DFT results

| crystal | symmetry | functional | theoretical smallest direct gap [eV] |
|---|---|---|---|
| BiKLaRbSe4 | P2/m, No. 10 | DFT-HSE06 | 2.535 |